First-principles data

| formula | symmetry | case | lab value | functional | remark | result |
|---|---|---|---|---|---|---|
| C14 MgCo2 | P63/mmc | - | - | r2SCAN | - | volume-normalised absorption cross-section of a small spherical particle in water over 400–700 nm 18 μm²/μm³; volume-normalised absorption cross-section of a small spherical particle in water over 700–1350 nm 4.4 μm²/μm³ |
| SmTiGe | I4/mmm | - | - | r2SCAN | - | interband ε2 at 3 eV 13; interband ε2 at 5 eV 8.6 |
| CaZrIrO6 | P-31c | - | - | r2SCAN | - | hole effective mass mh* in the (001) plane 4.7 m_0; hole effective mass along [001] 7.3 m_0 |
| intermetallic Ba3IrIn | #14 | - | - | r2SCAN | - | electronic density of states at the Fermi level N(EF) 0.81 per eV per atom |
| pyrite-type SiN2 | - | (100) slab | - | r2SCAN+rVV10 | - | surface ionisation energy 6.14 eV |
| BiBa6As2P | #14 | - | - | r2SCAN+rVV10 | - | Ba–P nearest-neighbor distance 3.10 Å; Ba–As nearest-neighbor distance 3.22 Å; Ba–Bi nearest-neighbor distance 3.37 Å |
| NH10Fe3S2O14 | #5 | - | - | HSE06 | - | theoretical minimum vertical gap between the valence and conduction bands 3.70 eV |
| CdB2PbO6 | R-3 | -1.2% biaxial strain in the (10-10) plane | - | PBEsol | - | lowest optical-branch frequency at the BZ center (negative for an imaginary mode) 111.5 cm^-1; average ε∞ 4.613; mean long-wavelength refractive index 2.148 |
| intermetallic PdIn3Sn | #12 | - | - | r2SCAN | - | occupation n_4d per Pd atom 9.3; occupied Pd 4d band center relative to the Fermi level -3.59 eV; occupation n_5s per In atom 1.2; occupied In 5s band center relative to the Fermi level -4.98 eV; occupation n_5p per In atom 1.8; occupied In 5p band center relative to the Fermi level -3.41 eV |
| intermetallic La2RhZn3 | #25 | - | - | HISS | - | D(E) averaged from about 0.4 eV below to about 0.4 eV above EF 0.596 states/eV per atom |
| intermetallic Hf2Ti2Al3 | #191 | - | - | r2SCAN | - | compression modulus 123 GPa |
| SiO2 | #148 | - | SiO2 (amorphous, fused silica): bulk modulus 37 GPa (approximate value) | r2SCAN | - | compression modulus 12 GPa |
| ordered Na0.5Li0.5BNH5 | #2 | - | - | r2SCAN shifted to the HSE06 gap | - | refractive index n for 589 nm light polarised at 42° to the c axis 1.55; refractive index n at 36° from [010] (λ = 589 nm) 1.55; refractive index at 589 nm in a direction 27° from the a axis 1.56 |
| calcium palladium phosphide (Ca3PdP2) | #62 | - | - | r2SCAN | - | elastic constant C44 38.0 GPa; elastic constant C55 29.7 GPa; elastic constant C66 36.0 GPa |
| Fr3ICl2 | P-3m1 | - | - | r2SCAN + SOC | - | valence-band spin splitting Δv 0.00 meV; spin-splitting coefficient αVB 0.00 eV Å; conduction-band spin splitting Δc 0.00 meV; CB spin-splitting coefficient α 0.00 eV Å |
| C36H38N4O2 | #5 | - | - | r2SCAN+rVV10 | - | occupation n_2p per C atom 2.8; carbon 2p band centre (filled states only, valence band top at zero) -5.38 eV; occupation n_1s per H atom 0.7; hydrogen 1s band centre (filled states only, valence band top at zero) -5.91 eV; occupation n_2p per O atom 4.4; oxygen 2p band centre (filled states only, valence band top at zero) -5.32 eV |
| intermetallic Nb5Ir4Zn | #123 | - | - | r2SCAN | - | N(EF) including spin-orbit coupling 0.78 per eV per atom; cohesion energy calculated with SO coupling 6.36 eV per atom |
| 1L antimonene supported on HfSiS | - | - | - | r2SCAN+rVV10 | - | unrelaxed W_sep 0.299 J m⁻²; equilibrium interlayer distance deq 3.13 Å; WF of the contact 4.72 eV; vacuum level change (sheet-covered minus bare surface) -0.0842 eV |
| scandium germanide (ScGe2) | #63 | - | - | r2SCAN | - | formation energy -0.58 eV per atom |
| intermetallic ScMgFe4 | #216 | - | - | r2SCAN | - | theoretical energy gap 0.00 eV |
| Zr5Si2.25Ga0.75 | #193 | random alloy | - | r2SCAN | - | alloy formation energy relative to the end members -5.5 meV per atom; regular-solution interaction parameter -0.078 eV per shared site; net spin magnetic moment per atom 0.00 μB per atom; ρ 6.07 g/cc; relative volume deviation from Vegard's law -0.1 % |
| plutonium niobium oxide (PuNbO4) | #15 | - | - | r2SCAN+U | - | average Bader volume per Pu atom 17.1 Å3; average Bader volume per Nb atom 9.8 Å3; average Bader volume per O atom 13.2 Å3 |
| intermetallic MoMnIr6 | #123 | - | - | r2SCAN | - | atomic volume 14.2 A^3/atom |
| ordered Mg0.6Zn0.4Te | #119 | - | - | PBEsol | doubtful: two programs disagree under PBEsol | lowest optical-branch frequency at the BZ center (negative for an imaginary mode) 31.71 cm^-1; birefringence Δn (ne − no) -0.042 |
| YTiZrIr2 | I-4m2 | - | - | HSE03 | - | theoretical energy gap 0.00 eV |
| Ni3PdGa3Al | R3 | - | - | r2SCAN | metallic, and in good metals electrons carry most of the heat | B/G 2.38; longitudinal sound velocity vL 5.51 km/s; speed of sound (transverse waves) 2.86 km/s; Debye sound velocity vD 3.20 km/s; characteristic Debye temperature Θ 407 K; κ_min 1.1 W m⁻¹ K⁻¹ |
| ordered Sr0.5Ca0.5AuSn | #164 | (11-20) slab, film 4.8 angstroms in thickness | - | HSE06 | - | D(E) averaged from about 0.2 eV below to about 0.2 eV above EF 0.284 states/eV per atom |
| C6H14P4O4Te2 | #2 | biaxially strained by -2.4% in the (001) plane | - | HSE06+D3(BJ) | - | me* 0.74 m_0 |
| strontium bismuth tantalum oxide (SrBi2Ta2O9) | #41 | - | - | r2SCAN | - | bulk modulus B 68.5 GPa |
| Mo(110) on Na2O(111) (antifluorite structure) | - | - | - | r2SCAN+rVV10 | this method failed a lab check: a work of adhesion's change between two substrates | work of separation W_sep 0.58 J m⁻²; effective work of adhesion min(W_sep, 2γ_metal) 0.58 J m⁻²; equilibrium contact angle 146 deg |
| MnFe6Co2 | C2/m | - | - | r2SCAN | - | Js 2.53 T; spin polarisation at the Fermi level -58 % |
| Bi12ZnO20 | I23 | - | - | r2SCAN | - | average Bader volume per Bi atom 19.0 Å3; average Bader volume per Zn atom 10.5 Å3; average Bader volume per O atom 13.8 Å3 |